Calculations on tetragonal Hf₁₅In₄Al [No. 123] with r²SCAN yield a wavelength of the dip in reflectivity of 720 nm and a R_min at the reflectivity dip of 58 %.
Calculations on hexagonal LaMgPd [No. 189] with r²SCAN yield a total e–ph coupling constant of 0.57, a proportion of the total e-ph coupling strength λ carried by the three lowest-lying branches of 24 %, a superconducting transition temperature of 1.3 K, an anisotropic superconducting transition temperature of 1.4 K, a superconducting transition temperature from the McMillan formula of 1.5 K and an Allen-Dynes superconducting critical temperature of 1.5 K.